Computed values

compound, symmetry, theory, V/N [Å³ per atom]
BaPbTe2, "P41212, No. 92", r2SCAN+rVV10, 39.5